Q: What does DFT-PBEsol give for Fe4GaAl3 (space group Im-3m)?
A: The K_0 is 193 GPa.

Q: What does DFT-HSE06 give for Sc4N3H3 (space group C2/m)?
A: The computed bandgap energy is 0.90 eV.

Q: What does DFT-r2SCAN give for Nb2Fe3Al (space group P63/mmc)?
A: The plasma energy ħω_p is 2.27 eV, the square root of the mean-square Fermi velocity is 1.79 ×10⁵ m/s, the ρ_0λ product is 19.3 ×10⁻¹⁶ Ω m², the lowest Drude plasma frequency is 2.12 eV, the ħω_p (max) is 2.54 eV and the electrical resistivity times electron mean free path (ρ·λ) for transport along the best axis is 14.7 ×10⁻¹⁶ Ω m².

Q: What does r2SCAN+rVV10 give for Cs2Ga2As2O (space group C2/m)?
A: The formation energy from the elements is -1.02 eV per atom.

Task: estimate the DFT-PBEsol result for YMoN3 (space group Ama2) ((010) biaxial strain, ε = -0.75%) (remark: without LO-TO splitting).
Answer: highest phonon wavenumber at q = 0 (without LO–TO splitting) 919 1/cm

Task: estimate the DFT-PBEsol result for Ca2MgIn6 (space group P-3m1).
Answer: cell volume per atom 25.8 A^3/atom

Q: What does DFT-r2SCAN give for Sr2Mg3Pd4 (space group Cmce)?
A: The cell volume per atom is 21.1 A^3/atom.

Task: estimate the DFT-PBEsol result for Li2PdIn (space group F-43m).
Answer: K_0 68 GPa

Q: What does DFT-r2SCAN give for CaRhPdSn2 (space group P4/nmm)?
A: The K_0 is 94 GPa.

Task: estimate the DFT-r2SCAN result for La2CuSn3 (space group Fmmm).
Answer: real part of the dielectric function at 633 nm 1.1 and imaginary relative permittivity (2nk) at 633 nm 17

Q: What does HSE06 + SOC give for hole-type charge carriers in SrCa2Te3 (space group P-3m1)?
A: The thermopower S with 1e+18 carriers/cm³ at 600 K is 539 μV K⁻¹, the thermopower S with 1e+19 carriers/cm³ at 600 K is 343 μV K⁻¹ and the thermopower S with 1e+20 carriers/cm³ at 600 K is 161 μV K⁻¹.

Task: estimate the DFT-r2SCAN result for V2W2Mo5 (space group P-1).
Answer: average QTAIM charge of V 0.63 e, average QTAIM charge of W -0.25 e and average QTAIM charge of Mo -0.15 e